| Formula | Symmetry | Case | Theory | Remark | Result | experiment |
|---|---|---|---|---|---|---|
| LaPt3Si2 | C2/m | - | r²SCAN | - | elastic constant (C11) 209 GPa; elastic constant (C12) 128 GPa; elastic constant (C13) 141 GPa; elastic constant (C22) 216 GPa; elastic constant (C23) 98.6 GPa; elastic constant (C33) 202 GPa | - |
| tetragonal MnCd₂MgTe₄ | I4̄ | (001) slab | r²SCAN | - | surface energy 0.43 J/m2 | - |
| monoclinic Ga₂Mn₃Cl₈ | C2/m | - | r2SCAN+U+rVV10 | - | electron mass (at 2° from the normal to the ab plane) 3.9 m_e; electron mass (at 2° from a) 7.5 m_e; electron mass (along b) 16 m_e | - |
| monoclinic CaGeSiO₅ | C2/c | substitutional N on the O site, crystallographic site 8f, atomic coordinates (0.19, 0.43, 0.91) | r2SCAN with HSE06 band edges | further charges may be stable | unpaired electrons (charge +3) 0.00; unpaired electrons (charge 0) 1; unpaired electrons (charge -1) 0.00 | - |
| YRu2SiC | Cmcm | - | r²SCAN | - | net magnetic moment 0.00 μB/atom | - |
| TlZnF3 | Pm-3m | - | r²SCAN | - | formation energy -2.35 eV/atom | - |
| NaI(100)/SiC₂N₄(100), fit 2 | - | - | r2SCAN+rVV10 | - | work of separation 0.526 J/m²; shortest distance across 2.28 Å; interface dipole -2.54 eV | - |
| orthorhombic AuCa₂Te | Cmcm | - | r2SCAN+rVV10 | - | electrons per atom (filled shells, Au 5d) 9.8; band centre from the Fermi level (filled shells, Au 5d) -4.77 eV; electrons per atom (filled shells, Te 5s) 1.8; band centre from the Fermi level (filled shells, Te 5s) -11.69 eV; electrons per atom (filled shells, Te 5p) 5.4; band centre from the Fermi level (filled shells, Te 5p) -3.26 eV | - |
| triclinic GaPOSe₃ | P1 | - | TASK | doubtful | hole mass (harmonic mean over directions) 1.317 m_e | - |
| orthorhombic Nb₃B₄ | Immm | (001) slab | r²SCAN | - | work function 3.94 eV | Nb3B4 (Immm): work function 3.89 eV (298 K) |
| BaSn3Te4 | Cmmm | - | HSE06 with spin–orbit coupling | - | undoped Seebeck coefficient (300 K) 84 μV/K; undoped Seebeck coefficient (600 K) 21 μV/K; undoped Seebeck coefficient (900 K) -66 μV/K | - |
| monoclinic CeNaBrCl₄ | C2/m | - | r2SCAN+rVV10 | - | formation energy -2.09 eV/atom | - |
| ZnSe | R3m | electrons | HSE06 with spin–orbit coupling | - | highest power factor over relaxation time (300 K) 1.5 ×10¹⁰ W/(m K² s); highest power factor over relaxation time (600 K) 4.1 ×10¹⁰ W/(m K² s); highest power factor over relaxation time (900 K) 7.4 ×10¹⁰ W/(m K² s) | - |
| PtSi on AlN(000-1) | - | - | r²SCAN | - | interface energy 1.52 J/m² | - |
| P41212 Ti5Si4(001) on I4/mmm Ba3In2O6(001) | - | - | r2SCAN+rVV10 | this method failed a lab check: work of separation | work of separation 2.04 J/m² | - |
| monoclinic Pt₂BaSb₂ | C2/m | - | r²SCAN | - | absorption of a small sphere in water (400 to 700 nm) 23 μm²/μm³; absorption of a small sphere in water (700 to 1350 nm) 7.3 μm²/μm³ | - |